Computed values

Calculations on amorphous 97.4ZrO2–2.6Ta2O5 (mol%) with DFT-r2SCAN (remark: a learned potential made the glass) yield a static relative permittivity of 25.7.